DFT-r2SCAN predicts that PrFeSi [P4/nmm] (remark: 4f moments left out) has a net moment of 0.00 μB/formula unit.
r2SCAN+D4 gives GeSbTe3 [R3m] a net moment of 0.00 μB/formula unit.